Computed values

Q: What does BLYP give for double perovskite Ba2LuNbO6?
A: The unit-cell volume is 625.1 Å³ and the number of atoms in the cell is 40.

Task: estimate the MS2 result for wurtzite boron nitride.
Answer: unit-cell volume 23.40 Å³ and number of formula units Z 2

Task: estimate the r²SCAN+rVV10 result for Pd2Ag7 [P-31m].
Answer: unit-cell volume 147.1 Å³ and number of atoms in the cell 9

Q: What does r²SCANh give for Mg16 N24 Re1 Sb7 [Pm]?
A: The unit-cell volume (48 atoms) is 639.8 Å³.

Task: estimate the r²SCAN+rVV10 result for Cs3RbAgAu3 [R-3m].
Answer: unit-cell volume (hexagonal axes, 24 atoms) 879.4 Å³

Q: What does MACE-MPA-0+D3(BJ) (machine-learned potential) give for Cr1 I1 Te2 [C2/m] (remark: doubtful: it relaxed to a cell whose proportions differ from the given one's by over 8%)?
A: The unit-cell volume (Z = 4) is 475.5 Å³.

Q: What does PET-OMat-S (machine-learned potential) give for Ni3 Sb2 Sn2 [C2/m]?
A: The unit-cell volume (Z = 2) is 258.6 Å³.

Task: estimate the GGA-PBE result for rock-salt YS [Fm-3m].
Answer: unit-cell volume (8 atoms) 168.3 Å³ and volume per atom 21.04 Å³

Q: What does rSCAN give for MgHf3N4 [Pm-3m]?
A: The unit-cell volume (8 atoms) is 89.19 Å³.

Q: What does HSE give for Ge3 La2 Pd2 Si1 [Amm2]?
A: The unit-cell volume is 330.2 Å³ and the number of atoms in the cell is 16.

Q: What does vdW-DF3-opt2 give for LiHTe [P21/m]?
A: The unit-cell volume (Z = 2) is 117.6 Å³ and the volume per atom is 19.61 Å³.

Task: estimate the GFN1-xTB (tight binding) result for Al1 B5 P6 [Amm2].
Answer: unit-cell volume (Z = 2) 422.2 Å³ and volume per atom 17.59 Å³